Simulation summary

Ba₃Lu₂O₆ (I4/mmm), Lu 4d level, reference: lutetium, in space group 194 by DFT (r2SCAN) → binding energy shift -1.72 eV, initial state part of the shift -3.50 eV, screening part of the shift 1.77 eV